Calculated properties

Task: estimate the rigid-ion Morse (force field) result for Ti₂MnMgO₆ [R3].
Answer: cell volume V (hexagonal axes) 326.6 Å³ and number of formula units Z 3

Q: What does PET-MAD-S 1.6 (machine-learned potential) give for CsCl-type CsBr [Pm-3m]?
A: The volume of the unit cell is 80.87 Å³ and the number of formula units Z is 1.

Task: estimate the DFT (PBEsol) result for CoFeMn [Fmm2].
Answer: volume of the unit cell (Z = 4) 128.8 Å³ and volume per atom 10.73 Å³

Task: estimate the HSEsol result for tetragonal WSi2 [I4/mmm].
Answer: volume of the unit cell 79.02 Å³ and number of formula units Z 2